Calculated properties

amorphous arsenic-antimony-selenium (43 at.% As, 9 at.% Sb and 48 at.% Se) by a learned potential -> dens. 4.469 g/cc, number density of atoms 33.192 atoms/nm³, mean coordination number 2.543
B<sub>2</sub>BiLiO<sub>6</sub> (R-3) by r2SCAN meta-GGA -> average Bader volume of Li 3.3 Å^3, average Bader volume of Bi 12.3 Å^3, average Bader volume of B 1.5 Å^3, average Bader volume of O 13.9 Å^3